Calculated properties

With PBEsol+DMFT, we obtain for Mg2NiAl [P63/mmc] (+1.5% uniaxial strain along [1-100], other dimensions held) an electronic specific heat coefficient Cel/T of 3.540 mJ/(mol K²).
Calculations on VHf2SeS5 [Cm, monoclinic] (at 1 GPa) with PBEsol+DMFT yield an electronic specific heat coefficient Cel/T of 40.230 mJ/(mol K²).